At the r²SCAN level, Sc5AsSe5 (C2/m) shows an elastic stiffness C11 of 143 GPa, an elastic stiffness C12 of 28.3 GPa, an elastic stiffness C13 of 42.0 GPa, an elastic stiffness C22 of 184 GPa, an elastic stiffness C23 of 28.3 GPa and an elastic stiffness C33 of 149 GPa.
At the r²SCAN+rVV10 level, TlCu2IBr2 (No. 11) shows an elastic stiffness C44 of 14.4 GPa, an elastic stiffness C55 of 8.4 GPa, an elastic stiffness C66 of 13.1 GPa, an elastic stiffness C15 of 2.0 GPa, an elastic stiffness C25 of -0.3 GPa and an elastic stiffness C35 of -0.4 GPa.
According to r²SCAN+rVV10, CH7N7O4 (No. 2) has an elastic stiffness C44 of 10.7 GPa, an elastic stiffness C55 of 16.3 GPa, an elastic stiffness C66 of 1.7 GPa, an elastic stiffness C14 of -10.0 GPa, an elastic stiffness C15 of 0.9 GPa and an elastic stiffness C16 of 0.7 GPa.
At the r²SCAN+rVV10 and r²SCAN level, SnGe3Se4 (No. 6) shows an elastic stiffness C44 of 17.3 GPa, an elastic stiffness C55 of 19.0 GPa, an elastic stiffness C66 of 37.5 GPa, an elastic stiffness C15 of -0.7 GPa, an elastic stiffness C25 of 0.5 GPa and an elastic stiffness C35 of 1.5 GPa.